Computed values

Within DFT (PBEsol), W_Zn^× in tetragonal ZnRh3W2 (P4/mmm, no. 123) (relative to the pure elements, supercell of 24 atoms) (remark: doubtful) is found to have an energy of formation of 1.20 eV.